When NbAs (I41md) is calculated with PET-OMAD-S (machine-learned potential), the unit cell volume (8 atoms) is 137.7 Å³.

When GeC3 (P-4m2, No. 115) is calculated with SCAN, the unit cell volume (Z = 1) is 34.61 Å³.

When LiPmSmZn (P4mm, No. 99) is calculated with DFT-r2SCAN, the unit cell volume (4 atoms) is 103.1 Å³.

We ran PBEsol+D3(BJ) on InAl2NAs2 (P3m1, No. 156) and found that its unit cell volume (6 atoms) is 117.5 Å³.

When nickel tungstate (I4_1/a, No. 88) is calculated with r2SCAN+U, the unit cell volume (24 atoms) is 271.4 Å³.

When PtNi3 (R-3m) is calculated with DFT-r2SCAN, the unit cell volume (hexagonal axes) is 145.9 Å³ and the number of formula units Z is 3.

When Rb2SnO2 (P-1) is calculated with r2SCAN+rVV10, the unit cell volume (Z = 4) is 478.2 Å³.

We ran DFT-PBEsol on Zn3P2 (Pn-3m) and found that its unit cell volume is 177.5 Å³ and its number of formula units Z is 2.

When CaLaPdAg (F-43m, No. 216) is calculated with DFT-HSE06, the unit cell volume is 403.7 Å³, the number of formula units Z is 4 and the volume per atom is 25.23 Å³.

When CoTi2Te5 (P-1, No. 2) is calculated with r2SCAN+rVV10, the unit cell volume (16 atoms) is 395.5 Å³.

When Ba4Mg3 (R-3m) is calculated with DFT-r2SCAN, the unit cell volume (hexagonal axes) is 999.6 Å³ and the number of formula units Z is 3.

We ran DFT-PBEsol on Zr2Cu (I4/mcm, No. 140) and found that its unit cell volume (12 atoms) is 219.7 Å³.

We ran SevenNet-l3i5 (machine-learned potential) on Dy2CuO4 (I4/mmm) and found that its unit cell volume is 175.8 Å³, its number of atoms in the cell is 14 and its volume per atom is 12.56 Å³.

When Mo3Si2 (P4/mbm, No. 127) is calculated with DFT-HSE06, the unit cell volume (Z = 2) is 140.4 Å³.

We ran DFT-r2SCAN on magnesium orthotellurate (Ia-3, No. 206) and found that its unit cell volume (80 atoms) is 869.6 Å³.

We ran r2SCAN+rVV10 on half-Heusler MnPdSb (F-43m, No. 216) and found that its unit cell volume is 235.9 Å³, its number of formula units Z is 4 and its volume per atom is 19.66 Å³.

We ran DFT-r2SCAN on beta-cobalt pyroarsenate and found that its unit cell volume is 260.3 Å³, its number of formula units Z is 2 and its volume per atom is 11.83 Å³.

When DyPtBi (F-43m, No. 216) is calculated with RPBE+U, the unit cell volume is 319.3 Å³ and the number of atoms in the cell is 12.

When AgRhGeS4 (Imma, No. 74) is calculated with DFT-r2SCAN, the unit cell volume is 526.7 Å³ and the number of formula units Z is 4.

We ran DFT-r2SCAN on CsHgAlF6 (Imma, No. 74) and found that its unit cell volume (Z = 4) is 576.4 Å³ and its volume per atom is 16.01 Å³.

When Hf2B (R-3m, No. 166) is calculated with HSE12s, the unit cell volume (hexagonal axes, Z = 6) is 295.3 Å³ and the volume per atom is 16.41 Å³.

We ran DFT-HSE06 on aluminum sulfide (Cc, No. 9) and found that its unit cell volume is 441.1 Å³, its number of formula units Z is 4 and its volume per atom is 22.06 Å³.

When ZnCdN12 (P1, No. 1) is calculated with DFT-PBEsol, the unit cell volume is 213.3 Å³, the number of formula units Z is 1 and the volume per atom is 15.24 Å³.

When In4Al3Sb4As3 (R3m, No. 160) is calculated with DFT (LDA), the unit cell volume (hexagonal axes, 42 atoms) is 1205 Å³ and the volume per atom is 28.69 Å³.

When In2Ga5P2Sb5 (Cm, No. 8) is calculated with DFT-PBEsol, the unit cell volume is 767.4 Å³ and the number of formula units Z is 2.

We ran DFT-r2SCAN on Ti2TaMo2 (R-3m, No. 166) and found that its unit cell volume (hexagonal axes, 15 atoms) is 246.2 Å³.

When Ti6AlSiC4 (P-6m2, No. 187) is calculated with PET-OMat-S (machine-learned potential), the unit cell volume is 149.3 Å³ and the number of atoms in the cell is 12.

When Heusler Cu2CoSn is calculated with DFT-PBEsol (remark: not the ground state), the unit cell volume (16 atoms) is 212.7 Å³ and the volume per atom is 13.29 Å³.

When KSr3Mg4Rh2 (Pm, No. 6) is calculated with DFT-r2SCAN, the unit cell volume is 330.8 Å³, the number of atoms in the cell is 10 and the volume per atom is 33.08 Å³.

We ran SevenNet-l3i5+D3(BJ) (machine-learned potential) on CsIS3 (R3m, No. 160) (remark: doubtful: it relaxed to a cell whose proportions differ from the given one's by over 8%) and found that its unit cell volume (hexagonal axes, Z = 3) is 467.8 Å³.

When YBe2F7 (Pa-3) is calculated with DFT-PBEsol, the unit cell volume (Z = 4) is 667.6 Å³.

When Ti5Mo4Fe (P4/mmm, No. 123) is calculated with EAM (force field), the unit cell volume (10 atoms) is 159.8 Å³ and the volume per atom is 15.98 Å³.